| Formula | Symmetry | Functional | Remark | Carrier concentration n = p in the undoped material at 300 K [cm^-3] | Carrier concentration n = p in the undoped material at 600 K [cm^-3] | Carrier concentration n = p in the undoped material at 900 K [cm^-3] |
|---|---|---|---|---|---|---|
| SmCuPb | P63mc | r2SCAN + spin-orbit coupling | The undoped crystal's own electrons and holes change the coefficient by 10 μV/K or more up to 10²⁰ per cm³ at 300 K, up to 10²⁰ at 600 K and up to 10²¹ at 900 K, and the second set's often at heavier doping and lower temperature too. Those values, of which some even have their sign reversed, hang on the overlap, and on giving electrons and holes the same relaxation time. r2SCAN can close a real gap. In the DFT code and without spin-orbit coupling, HSE06 gives these bands no gap | 3.2e+20 | 3.5e+20 | 4.1e+20 |